## tetragonal Ti-Ag-Ga compound Ti4AgGa3 (P4/mmm, #123)
r²SCAN results
unit cell volume (8 atoms): 126.3 Å³

## monoclinic barium copper bismuth selenide BaCuBiSe3 (P21/m, #11)
MACE-MPA-0+D3(BJ) (machine-learned potential) results
cell volume V (12 atoms): 330.2 Å³
volume per atom: 27.51 Å³

## orthorhombic scandium nickel boride Sc2NiB2 (Cmmm, #65)
r²SCAN results
cell volume (Z = 2): 123.2 Å³

## tetragonal silver aluminum tin selenide AgAlSnSe4 (I-4, #82)
r²SCAN+rVV10 results
conventional cell volume (14 atoms): 373.8 Å³

## tetragonal ordered Mg0.5Zn0.5O (I41/amd, #141)
MACE-MPA-0 (machine-learned potential) results
volume of the unit cell: 158.5 Å³
number of atoms in the cell: 16
volume per atom: 9.908 Å³

## orthorhombic ordered Mg0.25Zn0.75O (Pmmm, #47)
AM05 results
volume of the conventional unit cell: 77.39 Å³
number of atoms in the cell: 8

## GaOBr (Pmmn)
r²SCAN+rVV10 results
unit-cell volume: 105.1 Å³
number of formula units Z: 2

## orthorhombic zirconium ruthenium nickel germanide Zr2Ru3NiGe3 (Amm2, #38)
PET-OMat-S (machine-learned potential) results
cell volume (18 atoms): 284.5 Å³

## trigonal C3GeSi4 (P3m1, #156)
rev-vdW-DF2 results
conventional cell volume: 106.5 Å³
number of formula units Z: 1
volume per atom: 13.31 Å³

## triclinic lead yttrium oxide Pb3Y4O12 (P-1, #2)
r²SCAN results
unit cell volume (Z = 1): 265.2 Å³

## orthorhombic ordered PbSe0.5Te0.5 (Pmc21, #26)
SevenNet-0 (machine-learned potential) results
conventional cell volume (8 atoms): 275.2 Å³

## orthorhombic sodium silver lutetium fluoride NaAgLuF5 (Pmc21, #26)
r²SCAN results
cell volume V: 207.2 Å³
number of atoms in the cell: 16

## SrCaCo4Ga2B2 (C2)
r²SCAN results
unit cell volume (20 atoms): 299.1 Å³
volume per atom: 14.95 Å³

## dipotassium rhodizonate (C3KO3)
r²SCAN results
cell volume (112 atoms): 1596 Å³

## tetragonal lanthanum hafnium germanide LaHfGe (P4/nmm, #129)
HSE06 results
conventional cell volume (Z = 2): 152.8 Å³

## monoclinic gold niobium telluride AuNb2Te4 (C2/m, #12)
r²SCAN+rVV10 results
conventional cell volume (Z = 2): 346.9 Å³
volume per atom: 24.78 Å³